First-principles data

We ran r2SCAN on LaZrO2N in Pnma and found that its vibrational frequency with the highest IR intensity is 186 cm⁻¹, its integrated molar absorption coefficient of the strongest IR band is 2035 km/mol, its total integrated IR intensity is 9006 km/mol and its highest longitudinal-optic (LO) polar mode frequency is 710 cm⁻¹.